Co$_3$ScGeC (space group P6/mmm) by r2SCAN => imaginary part of the dielectric constant due to interband transitions at 3 eV 13, imaginary part of the dielectric constant due to interband transitions at 5 eV 11
rhombohedral perovskite AlLaO$_3$, Mo$_{\mathrm{Al}}$, 1/8 substitution by TM (remark: doubtful: it includes the strain energy of another functional's geometry) => substitution energy E$_{sub}$ 5.23 eV
hexagonal Zr$_2$InN (0001) contact on cubic CaTe (100) by r²SCAN+rVV10 with HSE06 band edges (remark: this method failed a lab check: a barrier's change between two metals on one substrate) => Φ$_{Bn}$ 0.12 eV, Φ$_{Bp}$ 1.90 eV
TaY$_3$O$_7$ (space group P1) by r2SCAN => valence-band separation E$_{v1}$ − E$_{v2}$ 0.02 eV